DFT results

Zr2SnS6 (space group C2/m) was studied in optB88-vdW, where its calculated lowest direct bandgap equals 1.088 eV.
Within r2SCAN meta-GGA, Co1 Ir2 (space group Immm) is found to have a local magnetic moment on Co of 1.77 Bohr magnetons.
La on Ca's site in Ca4Ta2O9 (space group P21/c) (site 4e at 0.29 0.5 0.77) was studied in r²SCAN with HSE06 band edges (remark: further charges may be stable), where its zero-phonon line for hole capture in charge state 0 equals 4.90 eV, its relaxation energy for hole capture in charge state 0 equals 0.87 eV, its mean phonon energy ħω for hole capture at q = 0 equals 79 meV, its Huang–Rhys factor S (lower bound, hole capture, q = 0) equals 11.0, its classical hole capture barrier (q = 0) equals 4.68 eV and its E_em (radiative h⁺ capture, initial charge 0) equals 4.03 eV.
Within HSE06 hybrid DFT, AcUZrO6 (space group P-31c) is found to have a calculated smallest direct band-gap energy E_g,dir of 3.81 eV.
Cr1 I1 Te1 (space group Pmmn) was studied in r²SCAN+rVV10, where its calculated E_g equals 0.00 eV.
Within r2SCAN meta-GGA, Bi1 K3 O6 Sr2 (space group C2/m) is found to have a principal component of the electric field gradient at the strontium site of 9.05 ×10²¹ V/m², an EFG asymmetry parameter η at the Sr site of 0.04, a Sr quadrupolar coupling magnitude of 66.8 MHz, a highest-frequency Sr NQR line of 11.1 MHz, a principal component of the electric field gradient at the bismuth site of 4.03 ×10²¹ V/m² and an EFG asymmetry parameter η at the Bi site of 0.34.
Within r2SCAN meta-GGA, zinc selenite (space group Pnma) is found to have a principal component of the electric field gradient at the zinc site of -4.22 ×10²¹ V/m², an EFG asymmetry parameter η at the Zn site of 0.75, a Zn quadrupolar coupling magnitude of 12.5 MHz, a highest-frequency Zn NQR line of 3.44 MHz, a principal component of the electric field gradient at the selenium site of -36.8 ×10²¹ V/m² and an EFG asymmetry parameter η at the Se site of 0.10.
Ba3Ni2Sb4 (space group C2/m) was studied in r²SCAN+rVV10, where its electron occupation of the 5p subshell per barium atom equals 6.0, its barium 5p band centre (filled states only, Fermi level at zero) equals -13.77 eV, its electron occupation of the 3d subshell per nickel atom equals 9.0, its nickel 3d band centre (filled states only, Fermi level at zero) equals -1.66 eV, its electron occupation of the 5s subshell per antimony atom equals 1.7 and its antimony 5s band centre (filled states only, Fermi level at zero) equals -9.23 eV.
The (010) surface of Co1 Mo1 Ni2 Si5 (space group Imm2) (7.6 Å film) was studied in r2SCAN meta-GGA, where its DOS within ~0.2 eV of E_F equals 0.425 states/eV per atom.
Within r²SCAN+rVV10, NaSnN (space group P63mc) is found to have a principal component of the electric field gradient at the nitrogen site of -1.99 ×10²¹ V/m², an EFG asymmetry parameter η at the N site of 0.00, a N quadrupolar coupling magnitude of 0.985 MHz and a highest-frequency N NQR line of 0.739 MHz.
Electrons in Ba2MgH6 (space group P-3m1) was studied in r²SCAN + spin-orbit coupling, where its peak τ-scaled power factor σS²/τ at 300 K under the constraint abs(S) ≥ 100 μV K⁻¹ equals 11 ×10¹⁰ W/(m K² s).
The neutral V_Y defect in Ga1 O6 Y3 (space group Cmc2_1) (site 8b at 0.19 0.39 0.05, Y-rich) was studied in r2SCAN meta-GGA, where its unrelaxed formation energy E_f equals 15.70 eV and its Δμ_tot equals 1 Bohr magnetons.